Simulation summary

compound & space group & functional & result \\
\hline
Ta8Co3NiAl12 & R-3m & r2SCAN & conventional cell volume (hexagonal axes, Z = 3) 1047 Å³ \\
CaNbNO2 & P4mm & PET-OMAD-S (machine-learned potential) & conventional cell volume (Z = 1) 67.18 Å³; volume per atom 13.44 Å³ \\
Mg2InAlO5 & P63/mmc & r2SCAN & unit-cell volume 203.7 Å³; number of formula units Z 2 \\
NiPt4Al5 & P3m1 & r2SCAN & volume of the unit cell 146.9 Å³; number of formula units Z 1; volume per atom 14.69 Å³ \\
Sn4Bi & R-3m & r2SCAN & unit cell volume (hexagonal axes, 15 atoms) 446.4 Å³ \\
popovite (Cu5O2(AsO4)2) & - & HSE06 & conventional cell volume 201.8 Å³; number of atoms in the cell 17; volume per atom 11.87 Å³ \\
C14 HfFe2 & P63/mmc & r2SCAN & volume of the unit cell (Z = 4) 174.4 Å³ \\
BiSbSeTe2 & C2 & PBEsol & conventional cell volume (20 atoms) 609.9 Å³ \\
Zr3Ga & P63/mmc & TPSS & volume of the conventional unit cell (Z = 2) 163.0 Å³ \\
B20 OsSi & - & vdW-DF2 & unit cell volume 120.2 Å³; number of atoms in the cell 8 \\
RbK3Pt2Te4 & Pmmn & r2SCAN+rVV10 & volume of the conventional unit cell 647.8 Å³; number of formula units Z 2 \\
HfZrCN & R3m & r2SCAN & volume of the conventional unit cell (hexagonal axes, 12 atoms) 147.8 Å³ \\
Li3LuAs2 & P-3m1 & r2SCAN & volume of the conventional unit cell 100.8 Å³; number of atoms in the cell 6 \\
NbVB8 & Pmmm & PBE & unit cell volume 85.40 Å³; number of atoms in the cell 10; volume per atom 8.540 Å³ \\
VSn4Te10 & P-3m1 & HSE06+D3(BJ) & unit cell volume 423.1 Å³; number of atoms in the cell 15 \\
InGaAl2Sb4 & Cm & PBEsol & unit cell volume (16 atoms) 484.3 Å³ \\
LiMg6Rh2 & P42/mnm & r2SCAN & volume of the conventional unit cell 308.0 Å³; number of atoms in the cell 18 \\
NaMn2F7 & Cmmm & PBE+U & unit-cell volume (20 atoms) 281.4 Å³ \\
MnO & R-3m & PBEsol & volume of the unit cell (hexagonal axes, Z = 3) 62.41 Å³ \\
Li2Te & P63/mmc & LDA & unit-cell volume 129.5 Å³; number of formula units Z 2 \\
Ba2Cu3O4F2 & I4/mmm & r2SCAN & volume of the unit cell (Z = 2) 322.7 Å³; volume per atom 14.67 Å³ \\
ZrAu2Al & Fm-3m & PBEsol & volume of the unit cell (16 atoms) 283.6 Å³ \\
Ga2AlAs3 & P3m1 & PBEsol & unit cell volume 136.7 Å³; number of formula units Z 1 \\
Pb2SbVO6 & Amm2 & PBE & unit-cell volume (Z = 2) 387.9 Å³; volume per atom 19.40 Å³ \\